Q: What does PET-OMat-S+D3(BJ) (machine-learned potential) give for InBi3S2Te4 (R3m)?
A: The conventional cell volume (hexagonal axes) is 888.7 Å³ and the number of formula units Z is 3.

Task: estimate the r²SCAN+rVV10 result for Ag3GaI4 (P21/m).
Answer: volume of the unit cell (Z = 2) 526.7 Å³

Task: estimate the r²SCAN result for BiSbSe3 (Immm).
Answer: unit cell volume (20 atoms) 553.2 Å³

Task: estimate the PET-MAD-S 1.6 (machine-learned potential) result for Sn5STe4 (C2/m).
Answer: unit cell volume (20 atoms) 617.2 Å³